Calculated properties

Q: What does r2SCAN+rVV10 give for Sc2NS (P63/mmc)?
A: The conventional cell volume is 114.0 Å³ and the number of formula units Z is 2.

Task: estimate the r²SCAN result for Y₂O₂(CN₂) (P6₃/mmc, No. 194).
Answer: unit cell volume (14 atoms) 194.7 Å³

Q: What does r²SCAN give for monoclinic K₃NaCr₂O₈?
A: The unit cell volume is 878.1 Å³ and the number of formula units Z is 4.

Q: What does r²SCAN give for BaPd₂Pt₂Ag (Imm2, No. 44)?
A: The cell volume V is 232.6 Å³ and the number of formula units Z is 2.

Q: What does GGA-PBEsol give for Ti₄RuAlN₂ (P6̄m2, No. 187)?
A: The conventional cell volume is 99.02 Å³ and the number of atoms in the cell is 8.

Task: estimate the r²SCAN result for Th2Ge (I4/mcm).
Answer: unit-cell volume 335.8 Å³, number of formula units Z 4 and volume per atom 27.98 Å³

Q: What does PET-OMat-S (machine-learned potential) give for Hf₂PdSi₂ (C2/m, No. 12)?
A: The volume of the unit cell is 335.0 Å³ and the number of formula units Z is 4.

Q: What does rev-vdW-DF2 give for TlPb₂As₂ (R3̄m, No. 166)?
A: The cell volume V (hexagonal axes) is 416.4 Å³ and the number of atoms in the cell is 15.

Q: What does r²SCAN give for Ni6TiSiGe3 (P-6m2)?
A: The unit cell volume is 137.0 Å³ and the number of atoms in the cell is 11.

Task: estimate the r2SCAN+rVV10 result for ScAlCO (P3̄m1, No. 164).
Answer: conventional cell volume 92.64 Å³ and number of formula units Z 2

Q: What does SevenNet-0 (machine-learned potential) give for HfPtPd₂ (P4/mmm, No. 123)?
A: The unit cell volume (4 atoms) is 65.06 Å³.

Task: estimate the DFT-LDA result for Ta₂WRu (P4/mmm, No. 123).
Answer: unit cell volume (Z = 1) 62.64 Å³